DFT results

With DFT-r2SCAN, we obtain for ordered RhIn$_{0.2}$Al$_{0.8}$ (space group P4/mmm, no. 123) a plasma energy of 4.6 eV, a root mean square Fermi speed of 0.65 ×10⁶ m/s, a states of both spins at Fermi level of 0.27 per eV per atom, an electron phonon coupling lambda of 0.17, a transport electron phonon coupling of 0.14 and a phonon energy below which half of the transport coupling lies of 19 meV.
Calculations on CaNi2Si2 (space group I4/mmm) with DFT-r2SCAN yield a plasma energy (a) of 5.5 eV and a plasma energy (c) of 5.5 eV.
Calculations on MgPdPt$_{4}$Sb (space group P4/mmm, no. 123) with DFT-r2SCAN yield a plasma energy of 4.8 eV, a root mean square Fermi speed of 0.69 ×10⁶ m/s, a states of both spins at Fermi level of 0.32 per eV per atom, an electron phonon coupling lambda of 0.20, a transport electron phonon coupling of 0.21 and a phonon energy below which half of the transport coupling lies of 11 meV.
Calculations on CoIn$_{3}$ (space group P4$_{2}$/mnm, no. 136) with DFT-r2SCAN yield a plasma energy (a) of 2.2 eV and a plasma energy (c) of 2.4 eV.
Calculations on LaMgPd (space group P-62m, no. 189) with DFT-r2SCAN yield a plasma energy of 3.1 eV, a root mean square Fermi speed of 0.34 ×10⁶ m/s, a coupling weighted logarithmic mean phonon energy of 9.6 meV, a coupling weighted root mean square phonon energy of 12 meV, a lambda times mean square phonon energy of 85 meV² and a phonon energy below which half of lambda lies of 9.5 meV.
With DFT-r2SCAN, we obtain for La$_{4}$RhIn$_{12}$ (space group Im-3m, no. 229) a plasma energy of 3.3 eV, a root mean square Fermi speed of 0.58 ×10⁶ m/s, a coupling weighted logarithmic mean phonon energy of 11 meV, a coupling weighted root mean square phonon energy of 12 meV, a lambda times mean square phonon energy of 44 meV² and a phonon energy below which half of lambda lies of 12 meV.
Calculations on YRh$_{4}$Si$_{2}$ (space group Pnma, no. 62) with DFT-PBEsol yield a plasma energy of 2.2 eV, a root mean square Fermi speed of 0.26 ×10⁶ m/s, a states of both spins at Fermi level of 0.38 per eV per atom, an electron phonon coupling lambda of 0.27, a transport electron phonon coupling of 0.26 and a phonon energy below which half of the transport coupling lies of 15 meV.
Calculations on Sc$_{2}$PtAuGe$_{2}$ (space group P3m1, no. 156) with PBEsol + SOC yield a plasma energy of 3.5 eV, a root mean square Fermi speed of 0.52 ×10⁶ m/s, a states of both spins at Fermi level of 0.31 per eV per atom, an electron phonon coupling lambda of 0.28, a transport electron phonon coupling of 0.30 and a phonon energy below which half of the transport coupling lies of 14 meV.
Calculations on EuGa$_{2}$Al$_{2}$ (space group I4/mmm, no. 139) with DFT-PBEsol yield a plasma energy (carriers by spin, majority) of 2.2 eV, a plasma energy (carriers by spin, minority) of 3.0 eV, a states at Fermi level (carriers by spin, minority) of 0.15 per eV per atom and an electron phonon coupling lambda (carriers by spin, minority) of 0.36.
Calculations on Mg4AuIn2 (space group I4/mmm) with DFT-r2SCAN yield a plasma energy (a) of 7.5 eV and a plasma energy (c) of 5.5 eV.
With DFT-r2SCAN, we obtain for Tb$_{4}$MgIr (space group F-43m, no. 216) a plasma energy of 1.7 eV, a root mean square Fermi speed of 0.19 ×10⁶ m/s, a states of both spins at Fermi level of 0.79 per eV per atom, an electron phonon coupling lambda of 0.51, a transport electron phonon coupling of 0.52 and a phonon energy below which half of the transport coupling lies of 7.8 meV.
Calculations on Y$_{3}$AlN (space group Pm-3m, no. 221) with DFT-r2SCAN yield a plasma energy of 3.2 eV, a root mean square Fermi speed of 0.47 ×10⁶ m/s, a states of both spins at Fermi level of 0.40 per eV per atom, an electron phonon coupling lambda of 0.22, a transport electron phonon coupling of 0.24 and a phonon energy below which half of the transport coupling lies of 19 meV.
With DFT-r2SCAN, we obtain for ScNiC$_{2}$ (space group P4/nmm, no. 129) a plasma energy of 3.9 eV, a root mean square Fermi speed of 0.35 ×10⁶ m/s, a states of both spins at Fermi level of 0.47 per eV per atom, an electron phonon coupling lambda of 0.49, a transport electron phonon coupling of 0.56 and a phonon energy below which half of the transport coupling lies of 34 meV.
Calculations on V$_{5}$B$_{6}$ (space group Cmmm, no. 65) with DFT-r2SCAN yield a plasma energy of 4.2 eV, a root mean square Fermi speed of 0.42 ×10⁶ m/s, a coupling weighted logarithmic mean phonon energy of 43 meV, a coupling weighted root mean square phonon energy of 51 meV, a lambda times mean square phonon energy of 630 meV² and a phonon energy below which half of lambda lies of 39 meV.